Within r²SCAN+rVV10, K2TlRhCl6 (space group #148) is found to have a volume of 27.6 Å³/atom.
Within r2SCAN, Hf2GeC MAX phase is found to have a volume of 15.8 Å³/atom.
indium trichloride (InCl3) (space group #148) (pressurized to 3 GPa) was studied in LDA, where its volume equals 22.2 Å³/atom.
NaCaY2Mn2Zr2O12 (space group P1) was studied in r2SCAN, where its volume equals 11.7 Å³/atom.
TaMo3 (space group #71) was studied in PBEsol, where its volume equals 15.8 Å³/atom.
Within r2SCAN, Sr3Al2N4 (space group #52) is found to have a volume of 15.7 Å³/atom.
BaBi2Se4 (space group Cmcm) was studied in r²SCAN+rVV10, where its volume equals 30.5 Å³/atom.
Ba3PuSe7 (space group #44) was studied in r²SCAN+rVV10, where its volume equals 30.6 Å³/atom.